First-principles data

According to r2SCAN with spin–orbit coupling, holes in InBF4 [Pmn21] has a highest power factor over relaxation time (300 K) of 26 ×10¹⁰ W/(m K² s), a highest power factor over relaxation time (600 K) of 40 ×10¹⁰ W/(m K² s) and a highest power factor over relaxation time (900 K) of 43 ×10¹⁰ W/(m K² s).

At the r2SCAN with spin–orbit coupling level, holes in K2AuBi [Cmcm] (remark: The undoped crystal's own electrons and holes change the coefficient by 10 μV/K or more up to 10¹⁸ per cm³ at 900 K, and the second set's often at heavier doping and lower temperature too. Those values hang on the gap, and on giving electrons and holes the same relaxation time. r2SCAN usually makes a gap too narrow. HSE06 gives these bands a gap of 1.28 eV) shows a highest power factor over relaxation time (300 K) of 21 ×10¹⁰ W/(m K² s), a highest power factor over relaxation time (600 K) of 40 ×10¹⁰ W/(m K² s) and a highest power factor over relaxation time (900 K) of 47 ×10¹⁰ W/(m K² s).

According to r2SCAN with spin–orbit coupling, electrons in cooperite (PtS) (remark: The undoped crystal's own electrons and holes change the coefficient by 10 μV/K or more up to 10¹⁸ per cm³ at 600 K and up to 10¹⁹ at 900 K, and the second set's often at heavier doping and lower temperature too. Those values hang on the gap, and on giving electrons and holes the same relaxation time. r2SCAN usually makes a gap too narrow. HSE06 gives these bands a gap of 1.48 eV) has a highest power factor over relaxation time (300 K) of 16 ×10¹⁰ W/(m K² s), a highest power factor over relaxation time (600 K) of 44 ×10¹⁰ W/(m K² s) and a highest power factor over relaxation time (900 K) of 77 ×10¹⁰ W/(m K² s).

According to r2SCAN with spin–orbit coupling, holes in Ge2Sb2Se5 [P-3m1] (remark: The undoped crystal's own electrons and holes change the coefficient by 10 μV/K or more up to 10²⁰ per cm³ at 300 K, up to 10²⁰ at 600 K and up to 10²⁰ at 900 K, and the second set's often at heavier doping and lower temperature too. Those values, of which some even have their sign reversed, hang on the overlap, and on giving electrons and holes the same relaxation time. r2SCAN can close a real gap. HSE06 gives these bands no gap) has a highest power factor over relaxation time (300 K) of 4.0 ×10¹⁰ W/(m K² s) and a highest power factor over relaxation time (600 K) of 3.4 ×10¹⁰ W/(m K² s).

According to HSE06 with spin–orbit coupling, holes in Zn4B6O12Te [I-43m] (remark: The holes are so heavy that they may hop rather than move in bands, which the calculation assumes) has a highest power factor over relaxation time (300 K) of 17 ×10¹⁰ W/(m K² s), a highest power factor over relaxation time (600 K) of 16 ×10¹⁰ W/(m K² s) and a highest power factor over relaxation time (900 K) of 13 ×10¹⁰ W/(m K² s).

According to r2SCAN with spin–orbit coupling, electrons in Sr5(PO4)3F [P6_3/m] has a highest power factor over relaxation time (300 K) of 2.9 ×10¹⁰ W/(m K² s), a highest power factor over relaxation time (600 K) of 7.9 ×10¹⁰ W/(m K² s) and a highest power factor over relaxation time (900 K) of 14 ×10¹⁰ W/(m K² s).

At the HSE06 with spin–orbit coupling level, electrons in AgInGa4Te8 [C2] shows a highest power factor over relaxation time (300 K) of 3.3 ×10¹⁰ W/(m K² s), a highest power factor over relaxation time (600 K) of 9.7 ×10¹⁰ W/(m K² s) and a highest power factor over relaxation time (900 K) of 18 ×10¹⁰ W/(m K² s).

According to r2SCAN with spin–orbit coupling, electrons in Ag2HgGeTe2Se2 [C2] (remark: The undoped crystal's own electrons and holes change the coefficient by 10 μV/K or more up to 10¹⁸ per cm³ at 600 K and up to 10¹⁹ at 900 K, and the second set's often at heavier doping and lower temperature too. Those values hang on the gap, and on giving electrons and holes the same relaxation time. r2SCAN usually makes a gap too narrow. HSE06 gives these bands a gap of 0.46 eV) has a highest power factor over relaxation time (300 K) of 4.8 ×10¹⁰ W/(m K² s), a highest power factor over relaxation time (600 K) of 17 ×10¹⁰ W/(m K² s) and a highest power factor over relaxation time (900 K) of 32 ×10¹⁰ W/(m K² s).

According to r2SCAN with spin–orbit coupling, electrons in Al3BC [P63/mmc] (remark: The undoped crystal's own electrons and holes change the coefficient by 10 μV/K or more up to 10¹⁹ per cm³ at 900 K, and the second set's often at heavier doping and lower temperature too. Those values hang on the gap, and on giving electrons and holes the same relaxation time. r2SCAN usually makes a gap too narrow. HSE06 gives these bands a gap of 0.99 eV) has a highest power factor over relaxation time (300 K) of 8.7 ×10¹⁰ W/(m K² s), a highest power factor over relaxation time (600 K) of 30 ×10¹⁰ W/(m K² s) and a highest power factor over relaxation time (900 K) of 62 ×10¹⁰ W/(m K² s).

At the r2SCAN with spin–orbit coupling level, holes in Lu3TlC [Pm-3m] (remark: The undoped crystal's own electrons and holes change the coefficient by 10 μV/K or more up to 10²⁰ per cm³ at 300 K, up to 10²⁰ at 600 K and up to 10²¹ at 900 K, and the second set's often at heavier doping and lower temperature too. Those values, of which some even have their sign reversed, hang on the overlap, and on giving electrons and holes the same relaxation time. r2SCAN can close a real gap. HSE06 gives these bands no gap) shows a highest power factor over relaxation time (300 K) of 8.8 ×10¹⁰ W/(m K² s), a highest power factor over relaxation time (600 K) of 26 ×10¹⁰ W/(m K² s) and a highest power factor over relaxation time (900 K) of 36 ×10¹⁰ W/(m K² s).

According to r2SCAN with spin–orbit coupling, holes in type-II clathrate Ge [Fd-3m] (remark: The undoped crystal's own electrons and holes change the coefficient by 10 μV/K or more up to 10¹⁸ per cm³ at 900 K, and the second set's often at heavier doping and lower temperature too. Those values hang on the gap, and on giving electrons and holes the same relaxation time. r2SCAN usually makes a gap too narrow. In the DFT code and without spin-orbit coupling, HSE06 gives these bands a gap of 1.43 eV) has a highest power factor over relaxation time (300 K) of 14 ×10¹⁰ W/(m K² s).

According to r2SCAN with spin–orbit coupling, electrons in ThB6 [Pm-3m] (remark: The undoped crystal's own electrons and holes change the coefficient by 10 μV/K or more up to 10²¹ per cm³ at 300 K, up to 10²¹ at 600 K and up to 10²¹ at 900 K, and the second set's often at heavier doping and lower temperature too. Those values hang on the overlap, and on giving electrons and holes the same relaxation time. r2SCAN can close a real gap) has a highest power factor over relaxation time (300 K) of 0.070 ×10¹⁰ W/(m K² s), a highest power factor over relaxation time (600 K) of 0.28 ×10¹⁰ W/(m K² s) and a highest power factor over relaxation time (900 K) of 0.63 ×10¹⁰ W/(m K² s).

According to HSE06 with spin–orbit coupling, electrons in LiCaGaN2 [P2_1/c] has a highest power factor over relaxation time (with a coefficient of at least 100 microvolt per K, 300 K) of 2.2 ×10¹⁰ W/(m K² s) and a highest power factor over relaxation time (with a coefficient of at least 100 microvolt per K, 600 K) of 29 ×10¹⁰ W/(m K² s).

At the r2SCAN with spin–orbit coupling level, electrons in half-Heusler HfIrSb [F-43m] shows a highest power factor over relaxation time (with a coefficient of at least 100 microvolt per K, 300 K) of 1.7 ×10¹⁰ W/(m K² s).

According to HSE06 with spin–orbit coupling, holes in Y3In3ZrSe8 [R-3m] has a highest power factor over relaxation time (300 K) of 2.3 ×10¹⁰ W/(m K² s), a highest power factor over relaxation time (600 K) of 6.4 ×10¹⁰ W/(m K² s) and a highest power factor over relaxation time (900 K) of 11 ×10¹⁰ W/(m K² s).

According to r2SCAN with spin–orbit coupling, electrons in Cu2HgSnSe2S2 [Fmm2] (remark: The undoped crystal's own electrons and holes change the coefficient by 10 μV/K or more up to 10¹⁸ per cm³ at 300 K, up to 10¹⁹ at 600 K and up to 10¹⁹ at 900 K, and the second set's often at heavier doping and lower temperature too. Those values hang on the gap, and on giving electrons and holes the same relaxation time. r2SCAN usually makes a gap too narrow. HSE06 gives these bands a gap of 0.54 eV) has a highest power factor over relaxation time (with a coefficient of at least 100 microvolt per K, 300 K) of 1.0 ×10¹⁰ W/(m K² s), a highest power factor over relaxation time (with a coefficient of at least 100 microvolt per K, 600 K) of 4.3 ×10¹⁰ W/(m K² s) and a highest power factor over relaxation time (with a coefficient of at least 100 microvolt per K, 900 K) of 21 ×10¹⁰ W/(m K² s).